Compound	Symmetry	Method	Result
ScCuOTe	Pmm2	PBE	unit cell volume (Z = 1) 74.67 Å³
Cd₂Be₄Se₃S₃	P1	PET-OMAD-S (machine-learned potential)	volume of the conventional unit cell 221.1 Å³; number of atoms in the cell 12